Calculated properties

YMg2In3 [Cmmm, #65] / DFT (r2SCAN) / unit cell volume: 282.8 Å³ / number of formula units Z: 2 / volume per atom: 23.57 Å³
Pd4InGaAl4 [C2/m, #12] / HISS / unit cell volume: 332.4 Å³ / number of formula units Z: 2
Zr6AlO [R-3, #148] / SevenNet-0 (machine-learned potential) / unit cell volume (hexagonal axes): 482.0 Å³ / number of formula units Z: 3 / volume per atom: 20.08 Å³
TlInF6 [R-3] / PET-MAD-S 1.6 (machine-learned potential) / unit cell volume (hexagonal axes): 359.0 Å³ / number of atoms in the cell: 24 / volume per atom: 14.96 Å³